Computed values

We ran DFT-r2SCAN on Mg3Mn2Na5Se10 in C2/m (metal: Na) and found that its reduction potential vs. Na is 1.96 V, its Na capacity of the first reduction step is 25 mAh/g, its oxidation potential vs. Na metal is 1.96 V and its Na capacity of the first oxidation step is 37 mAh/g.